NdOBr (space group P4/nmm) by r²SCAN+rVV10 -> conventional cell volume 122.4 Å³, number of atoms in the cell 6, volume per atom 20.40 Å³
La2ScAlO6 (space group P4/mmm) by SevenNet-l3i5 (machine-learned potential) -> conventional cell volume 123.0 Å³, number of atoms in the cell 10
tetragonal Ga$_4$Sc$_2$Er (space group I4/mmm) by MACE-MPA-0 (machine-learned potential) -> conventional cell volume 280.4 Å³, number of atoms in the cell 14
D022 Ni$_3$Mo by OFR2 -> conventional cell volume (8 atoms) 91.70 Å³
trigonal Si$_3$C (space group P3m1) by CHGNet 0.3.0 (machine-learned potential) -> conventional cell volume 56.41 Å³, number of formula units Z 1
Ga3P2Bi (space group P3m1) by DFT-r2SCAN -> conventional cell volume 142.8 Å³, number of formula units Z 1, volume per atom 23.80 Å³
hexagonal Al$_3$TiZr$_2$ (space group P6$_3$/mmc) by DFT-r2SCAN -> conventional cell volume (12 atoms) 221.2 Å³
tetragonal CuLaTe$_2$ (space group P$\bar{4}$2$_1$m) by TM -> conventional cell volume 251.0 Å³, number of atoms in the cell 8
Mo2PtNi (space group Pmm2) by DFT (LDA) -> conventional cell volume 54.83 Å³, number of atoms in the cell 4, volume per atom 13.71 Å³
tetragonal Pb$_3$Au$_8$Ge (space group P$\bar{4}$m2) by DFT-r2SCAN -> conventional cell volume (12 atoms) 253.9 Å³
trigonal Al$_2$LaC$_2$ (space group P$\bar{3}$m1) by DFT-r2SCAN -> conventional cell volume (Z = 1) 70.00 Å³
cubic Cd$_4$Se$_3$S (space group P$\bar{4}$3m) by PET-OMAD-S (machine-learned potential) -> conventional cell volume 218.1 Å³, number of formula units Z 1, volume per atom 27.26 Å³
cubic Fe$_{16}$Li$_{12}$SiO$_{32}$ (space group P$\bar{4}$3m) by r²SCAN+U -> conventional cell volume (Z = 1) 585.0 Å³, volume per atom 9.590 Å³
MgNi4O5(O2)2 (space group P2/c) by DFT-r2SCAN -> conventional cell volume 341.0 Å³, number of atoms in the cell 28
CoSiGe (space group F-43m) by SOGGA11 -> conventional cell volume 172.1 Å³, number of formula units Z 4
W4Re2B3 (space group I4/mcm) by DFT-r2SCAN -> conventional cell volume 431.6 Å³, number of formula units Z 4